Simulation summary

WS₂ (P6̄m2, hexagonal) by r²SCAN and r²SCAN+rVV10 (remark: signs depend on the cell's orientation) → ions' part of the Pockels coefficient (r22) -0.02 pm/V
SrCaTi₂N₄ (P4mm, tetragonal) by DFT (r2SCAN) (remark: signs depend on the cell's orientation) → ions' part of the Pockels coefficient (r51) -0.71 pm/V, ions' part of the Pockels coefficient (r13) -0.06 pm/V, ions' part of the Pockels coefficient (r33) 0.12 pm/V
Y₄Zr₃O₁₂ (P1, triclinic) by DFT (r2SCAN) (remark: signs depend on the cell's orientation) → ions' part of the Pockels coefficient (r11) 1.55 pm/V, ions' part of the Pockels coefficient (r13) -1.19 pm/V, ions' part of the Pockels coefficient (r53) 1.14 pm/V, ions' part of the Pockels coefficient (r12) 0.91 pm/V, ions' part of the Pockels coefficient (r22) 0.88 pm/V, ions' part of the Pockels coefficient (r23) -0.92 pm/V
Mg₅TeSe₄ (I4̄m2, tetragonal) by r²SCAN and r²SCAN+rVV10 (remark: signs depend on the cell's orientation) → ions' part of the Pockels coefficient (r13) -0.60 pm/V, ions' part of the Pockels coefficient (r51) -0.63 pm/V
ZnGeAsP (Cc, monoclinic) by DFT (r2SCAN) (remark: signs depend on the cell's orientation) → ions' part of the Pockels coefficient (r23) 0.57 pm/V, ions' part of the Pockels coefficient (r13) -0.59 pm/V, ions' part of the Pockels coefficient (r42) 0.56 pm/V, ions' part of the Pockels coefficient (r51) -0.58 pm/V, ions' part of the Pockels coefficient (r11) 0.10 pm/V, ions' part of the Pockels coefficient (r21) 0.13 pm/V
GaAlO₃ (R32, rhombohedral) by DFT (r2SCAN) (remark: signs depend on the cell's orientation) → ions' part of the Pockels coefficient (r11) 0.03 pm/V, ions' part of the Pockels coefficient (r41) 0.07 pm/V
MgCdSe₂ (Cm, monoclinic) by r²SCAN and r²SCAN+rVV10 (remark: signs depend on the cell's orientation) → ions' part of the Pockels coefficient (r13) 0.20 pm/V, ions' part of the Pockels coefficient (r51) 0.13 pm/V, ions' part of the Pockels coefficient (r33) -0.33 pm/V, ions' part of the Pockels coefficient (r62) -0.13 pm/V, ions' part of the Pockels coefficient (r21) -0.11 pm/V, ions' part of the Pockels coefficient (r11) 0.14 pm/V
Cu₂CdSiTeS₃ (Cm, monoclinic) by DFT (r2SCAN) (remark: signs depend on the cell's orientation) → ions' part of the Pockels coefficient (r51) -0.92 pm/V, ions' part of the Pockels coefficient (r13) -0.15 pm/V, ions' part of the Pockels coefficient (r11) -0.47 pm/V, ions' part of the Pockels coefficient (r31) -0.37 pm/V, ions' part of the Pockels coefficient (r53) -0.31 pm/V, ions' part of the Pockels coefficient (r33) 0.45 pm/V